Simulation summary

crystal & space group & theory & result \\
\hline
BaPtSc$_2$O$_5$ & P4/mbm & r²SCAN & unit-cell volume 224.3 Å³; number of formula units Z 2; volume per atom 12.46 Å³ \\
HgZnGeS$_4$ & I$\bar{4}$ & r²SCAN & unit-cell volume 313.9 Å³; number of atoms in the cell 14 \\
Sc2S2Se & R3m & rev-vdW-DF2 & unit-cell volume (hexagonal axes) 327.2 Å³; number of atoms in the cell 15 \\
SrZrZn$_4$ & P6/mmm & r²SCAN & unit-cell volume 124.5 Å³; number of formula units Z 1 \\
Zn$_4$HfGeO$_8$ & C2/m & PBEsol & unit-cell volume 310.0 Å³; number of atoms in the cell 28; volume per atom 11.07 Å³ \\
NaCrCl3 & C2221 & r2SCAN+U & unit-cell volume (Z = 4) 485.6 Å³; volume per atom 24.28 Å³ \\
Ge$_4$TeS$_3$ & P$\bar{1}$ & r2SCAN+rVV10 & unit-cell volume 372.0 Å³; number of atoms in the cell 16 \\
Ir4Mg4AlB & C2/m & PET-OMAD-S (machine-learned potential) & unit-cell volume (Z = 2) 311.3 Å³ \\
Ta$_6$CN$_2$ & P312 & r²SCAN & unit-cell volume (Z = 1) 120.8 Å³; volume per atom 13.42 Å³ \\
Nb6FeAs2 & P-62m & r²SCAN & unit-cell volume (9 atoms) 149.1 Å³; volume per atom 16.57 Å³ \\
Sn$_2$GeSi & R3m & r²SCAN & unit-cell volume (hexagonal axes, 24 atoms) 673.7 Å³; volume per atom 28.07 Å³ \\
Na2O2 & P-62m & LDA & unit-cell volume 137.5 Å³; number of formula units Z 3 \\